Simulation summary

triclinic AuGe13Si17P in P1 / r2SCAN / field gradient Vzz (P) -5.45 ×10²¹ V/m² / field gradient's asymmetry (P) 0.24
kesterite Cu2ZnGeTe4(001)/cubic AlP(100) interface / r²SCAN+rVV10 with HSE06 band edges / valence offset (film less substrate) 0.873 eV / conduction offset (film less substrate) -1.00 eV
SrCaCdF6 in P-31c / r2SCAN / volume 16.7 Å³/atom
cubic La3Sb in Pm-3m / r²SCAN+rVV10 / theoretical band gap 0.00 eV
orthorhombic Rb3AgGe4 in Pmmn / r2SCAN / energy above hull 0.0 meV/atom / cohesive energy 2.82 eV/atom / density 4.05 g/cm³
trigonal Th2N2Se in P-3m1 / r2SCAN / shear modulus 63.3 GPa / Young's modulus 162 GPa / Poisson ratio 0.28 / density 9.32 g/cm³ / hydrostatic bulk modulus 122 GPa / universal anisotropy index 0.17 [measured: density = 9.43 g/cm³ (Ce2O2S type, X-ray density, X-ray diffraction)]
tetragonal Ca2Rh5AgSi2 in P4/mbm / r2SCAN / mean Bader charge (Ca) 1.35 e / mean Bader charge (Rh) -0.87 e / mean Bader charge (Ag) -0.16 e / mean Bader charge (Si) 0.90 e
orthorhombic Ag3Sn(100) with a fluorite-type NiSi2(110) overlayer / r²SCAN+rVV10 / work of separation 1.42 J/m² / shortest distance across 2.57 Å / contact potential -0.01 eV
rhombohedral Y3Ir7Ga2 in R-3m / r2SCAN / mean Bader basin volume (Y) 14.4 Å³ / mean Bader basin volume (Ir) 20.2 Å³ / mean Bader basin volume (Ga) 12.1 Å³
cubic KVCl6 in F-43m / MACE-MPA-0 (machine-learned potential) / formation energy -1.37 eV/atom
orthorhombic Er2S3 in Pnma, 300 K / r2SCAN / cubic forces at classical thermal displacements percent of harmonic 15 / four phonon percent of heat carrying phonons scattering 5 / tunnelling percent of conductivity 6
hexagonal PbO2 in P6_3mc / HSE06 / theoretical least direct gap 1.29 eV / theoretical band gap with spin-orbit coupling 1.17 eV [measured: PbO2 (β, P42/mnm): optical gap = 1.7 eV]